Zr<sub>2</sub>TiNi<sub>3</sub>PdAs<sub>4</sub> in #6
functional: r2SCAN
energy above the ground-state hull: 43 meV/atom
cohesive energy per atom: 4.97 eV/atom
DOS(E<sub>F</sub>): 0.15 per eV per atom
unrenormalised electronic heat capacity coefficient: 4.0 mJ/(mol K²)
theoretical density: 7.66 g/cc

Ag<sub>4</sub>In in #87
functional: r2SCAN
energy above the ground-state hull: 2 meV/atom
cohesive energy per atom: 2.82 eV/atom
DOS(E<sub>F</sub>): 0.27 per eV per atom
unrenormalised electronic heat capacity coefficient: 3.15 mJ/(mol K²)
theoretical density: 10 g/cc

HfZr<sub>14</sub>Ta in #38
functional: r2SCAN
energy above the ground-state hull: 90 meV/atom
cohesive energy per atom: 5.79 eV/atom
DOS(E<sub>F</sub>): 1.09 per eV per atom
unrenormalised electronic heat capacity coefficient: 41.3 mJ/(mol K²)
theoretical density: 7.39 g/cc
formation energy with SOC: 0.083 eV/atom

ZrSnTe in I4/mmm
functional: r2SCAN
energy above the ground-state hull: 93 meV/atom
cohesive energy per atom: 4.43 eV/atom
DOS(E<sub>F</sub>): 0.48 per eV per atom
unrenormalised electronic heat capacity coefficient: 3.39 mJ/(mol K²)
theoretical density: 7.59 g/cc
formation energy with SOC: -0.685 eV/atom
observed: ZrSnTe (tetragonal, P4/nmm): density 7.826 g/cm³ (calculated from X-ray cell)

BaSr<sub>2</sub>CaPt in #123
functional: r2SCAN
energy above the ground-state hull: 67 meV/atom
cohesive energy per atom: 3.11 eV/atom
DOS(E<sub>F</sub>): 0.65 per eV per atom
unrenormalised electronic heat capacity coefficient: 7.70 mJ/(mol K²)
theoretical density: 4.02 g/cc
formation energy with SOC: -0.397 eV/atom

Ti<sub>2</sub>VMn<sub>5</sub>B<sub>2</sub> in #127
functional: r2SCAN
energy above the ground-state hull: 61 meV/atom
cohesive energy per atom: 4.62 eV/atom
DOS(E<sub>F</sub>): 0.44 per eV per atom
unrenormalised electronic heat capacity coefficient: 10.4 mJ/(mol K²)
theoretical density: 6.43 g/cc

LaNi2Al9 in I41/amd
functional: r2SCAN
energy above the ground-state hull: 29 meV/atom
cohesive energy per atom: 4.21 eV/atom
DOS(E<sub>F</sub>): 0.41 per eV per atom
unrenormalised electronic heat capacity coefficient: 11.8 mJ/(mol K²)
theoretical density: 4.28 g/cc

Sn<sub>5</sub>Sb<sub>4</sub>Se in #139
functional: r2SCAN+rVV10
energy above the ground-state hull: 25 meV/atom
cohesive energy per atom: 3.20 eV/atom
DOS(E<sub>F</sub>): 0.38 per eV per atom
unrenormalised electronic heat capacity coefficient: 8.9 mJ/(mol K²)
theoretical density: 6.87 g/cc
formation energy with SOC: -0.078 eV/atom